Formula  lab value  Theory  Remark  Result
cubic Li2AgSb(110) on top of hexagonal BN(0001)  -  r²SCAN+rVV10 with HSE06 band edges  -  valence band offset of Li2AgSb with respect to BN 4.07 eV; conduction band offset of Li2AgSb with respect to BN -0.785 eV
Ima2 Ca2Al2O5(010) on P42/nmc HfO2(100)  -  r²SCAN+rVV10 with HSE06 band edges  -  valence band offset of Ca2Al2O5 with respect to HfO2 0.417 eV; conduction band offset of Ca2Al2O5 with respect to HfO2 -0.599 eV
tetragonal GeO2(100) on top of tetragonal Li2CN2(100)  -  r²SCAN+rVV10 with HSE06 band edges  -  valence band offset of GeO2 with respect to Li2CN2 -2.51 eV; conduction band offset of GeO2 with respect to Li2CN2 -3.68 eV
orthorhombic CaTiO3(010) on top of tetragonal Na2HgO2(001)  -  r²SCAN+rVV10 with HSE06 band edges  -  valence band offset of CaTiO3 with respect to Na2HgO2 -1.08 eV; conduction band offset of CaTiO3 with respect to Na2HgO2 0.06 eV
chalcopyrite ZnSnSb2(110) on top of cubic InAs(110)  -  r²SCAN+rVV10 with dielectric-dependent hybrid r²SCAN band edges  not checked against measurements  valence band offset of ZnSnSb2 with respect to InAs 0.61 eV; conduction band offset of ZnSnSb2 with respect to InAs 0.64 eV
cubic CuBr(100) on top of zinc-blende BeTe(100), fit 2  -  DFT-HSE06  not checked against measurements  valence band offset of CuBr with respect to BeTe -0.14 eV; conduction band offset of CuBr with respect to BeTe -0.34 eV
Cmce KO(110) on 6H SiC(10-10)  -  r²SCAN+rVV10 with HSE06 band edges  -  valence band offset of KO with respect to SiC -1.26 eV; conduction band offset of KO with respect to SiC 0.06 eV
trigonal ThCu2P2(0001) on top of cubic AlP(111)A  -  r²SCAN+rVV10 with HSE06 band edges  -  valence band offset of ThCu2P2 with respect to AlP 0.70 eV; conduction band offset of ThCu2P2 with respect to AlP -1.22 eV
cubic SiC2N4(100) on top of orthorhombic InI(010)  -  r²SCAN+rVV10 with HSE06 band edges  -  valence band offset of SiC2N4 with respect to InI -2.08 eV; conduction band offset of SiC2N4 with respect to InI 2.07 eV
tetragonal AlInP2(100) [zincblende (110)] on top of cubic CdS(110)  -  r²SCAN+rVV10 with dielectric-dependent hybrid r²SCAN band edges  not checked against measurements  valence band offset of AlInP2 with respect to CdS 1.03 eV; conduction band offset of AlInP2 with respect to CdS 0.80 eV
tetragonal HfO2(101) on top of InSe(0001) (P63/mmc)  -  r²SCAN+rVV10 with HSE06 band edges  -  valence band offset of HfO2 with respect to InSe -2.16 eV; conduction band offset of HfO2 with respect to InSe 3.03 eV
rhombohedral LaAlO3(11-20) on top of rhombohedral RbTmO2(10-14)  -  r²SCAN+rVV10 with HSE06 band edges  4f levels left out  valence band offset of LaAlO3 with respect to RbTmO2 -0.585 eV; conduction band offset of LaAlO3 with respect to RbTmO2 -0.458 eV
Fm-3m LiF(100) on F-43m AlP(100)  -  r²SCAN+rVV10 with HSE06 band edges  -  valence band offset of LiF with respect to AlP -5.56 eV; conduction band offset of LiF with respect to AlP 4.02 eV
F-43m GaP(100) on F-43m ZnS(100), fit 2  the interface of ZnS with GaP: valence band offset 0.83 eV (GaP's edge is the higher)  r²SCAN+rVV10 with HSE06 band edges  -  valence band offset of GaP with respect to ZnS 0.727 eV; conduction band offset of GaP with respect to ZnS -0.464 eV
tetragonal PtS(112) on top of orthorhombic Sr2Ge(001)  -  r²SCAN+rVV10 with HSE06 band edges  -  valence band offset of PtS with respect to Sr2Ge -0.64 eV; conduction band offset of PtS with respect to Sr2Ge 0.15 eV
monoclinic ScNbO4(010) on top of rhombohedral Bi2Se3(0001)  -  r²SCAN+rVV10 with HSE06 band edges  -  valence band offset of ScNbO4 with respect to Bi2Se3 -2.44 eV; conduction band offset of ScNbO4 with respect to Bi2Se3 2.47 eV
rhombohedral AlF3(0001) on top of trigonal AlPO4(0001)  -  r²SCAN+rVV10 with HSE06 band edges  -  valence band offset of AlF3 with respect to AlPO4 -3.22 eV; conduction band offset of AlF3 with respect to AlPO4 -0.313 eV
Pbam Bi2Al4O9(010) on Fd-3m Si(100), fit 2  -  r²SCAN+rVV10 with HSE06 band edges  -  valence band offset of Bi2Al4O9 with respect to Si -2.47 eV; conduction band offset of Bi2Al4O9 with respect to Si 0.274 eV
Pna21 MgGeN2(010) on Cmcm Ta3N5(110)  -  r²SCAN+rVV10 with HSE06 band edges  -  valence band offset of MgGeN2 with respect to Ta3N5 -0.575 eV; conduction band offset of MgGeN2 with respect to Ta3N5 1.36 eV
monoclinic Y2SiO5(10-1) on top of tetragonal PrOI(001)  -  r²SCAN+rVV10 with HSE06 band edges  4f levels left out  valence band offset of Y2SiO5 with respect to PrOI -0.357 eV; conduction band offset of Y2SiO5 with respect to PrOI 1.88 eV
tetragonal ZnSiAs2(101) on top of tetragonal CuGaSe2(101), fit 2  -  r²SCAN+rVV10  this method missed its lab check  valence band offset of ZnSiAs2 with respect to CuGaSe2 0.22 eV; conduction band offset of ZnSiAs2 with respect to CuGaSe2 0.98 eV
cubic CdS(110) on top of tetragonal AlInAs2(100) [zincblende (110)], fit 3  -  r²SCAN+rVV10 with HSE06 band edges  this method missed its lab check  valence band offset of CdS with respect to AlInAs2 -1.24 eV; conduction band offset of CdS with respect to AlInAs2 -0.53 eV
tetragonal Ca4Sb2O(001) on top of cubic CaO(100)  -  r²SCAN+rVV10 with HSE06 band edges  -  valence band offset of Ca4Sb2O with respect to CaO 2.62 eV; conduction band offset of Ca4Sb2O with respect to CaO -1.33 eV
tetragonal BaS3(001) on top of tetragonal PbF4(001)  -  r²SCAN+rVV10 with HSE06 band edges  -  valence band offset of BaS3 with respect to PbF4 2.94 eV; conduction band offset of BaS3 with respect to PbF4 1.63 eV